Formula; Symmetry; Case; Functional; Remark; Result
CsUAgSe3; No. 63; (110) surface, 12.1 Å film; LDA; -; "density of states N(E) averaged over approximately EF ± 0.2 eV 1.516 states/eV per atom; spin polarisation near the Fermi level 100 %; largest local spin magnetic moment μ_spin 1.952 Bohr magnetons"
Mg3Pd2Sn2; No. 12; -; r2SCAN; -; "average Bader volume of Mg 6.8 Å³; average Bader volume of Pd 29.8 Å³; average Bader volume of Sn 28.2 Å³"
chalcopyrite copper gallium selenide; -; Mg substituting for Cu, in the growth that favours it most; r2SCAN with HSE06 band edges; further charges may be stable; "formation energy E_f of the defect with charge +1 for a Fermi level at the top of the valence band -0.27 eV; formation energy E_f of the defect with charge 0 for a Fermi level at the top of the valence band 1.07 eV"
Mg6RhPd; I4/mmm; -; r2SCAN; -; "bare conduction-electron plasma energy Ep 5.49 eV; smallest principal value of unscreened ħω_p 4.94 eV; lowest plasmon frequency 11.14 eV; plasmonic figure of merit −ε′/ε″ at 633 nm 0.61; αs (opaque sample) 28 %; visible transmittance T_vis at a film thickness of 10 nm 25 %"